DFT results

Compound; Space group; System; Method; Remark; Result; expt.
K3NaN4Cl2; Cm, No. 8; -; PBEsol; -; lowest optical phonon at the zone centre (negative if imaginary) 67.09 cm⁻¹; -
FeCoMnNi; P2/m, No. 10; -; r²SCAN; not the ground state; magnetic moment 2.07 μB per atom; FeCoMnNi (fcc, Fm-3m): saturation moment per atom 0.19 μB (as-cast, not at 0 K)
CsNa3PbO4; P-1; -; r²SCAN; -; "electrons per atom (filled shells, O 2p) 5.1; band centre from the valence band top (filled shells, O 2p) -0.77 eV"; -
Ti4FeCu; P4/mmm; 57Fe Mössbauer spectrum; r²SCAN; -; "isomer shift against α-iron (Fe) -0.30 mm/s; quadrupole splitting (Fe) 0.15 mm/s; field gradient Vzz (Fe) 0.90 ×10²¹ V/m²; field gradient's asymmetry (Fe) 0.00"; -